Computed values

We ran r²SCAN on Cs2AgAuTiS4 (#21) and found that its orientationally averaged electronic relative permittivity εr,∞ is 4.945 and its n_avg (long-wavelength limit, mean over directions) is 2.224.

When the GaSb(110)–CoSi2 interface is calculated with r²SCAN, the interfacial energy γ is 1.36 J/m².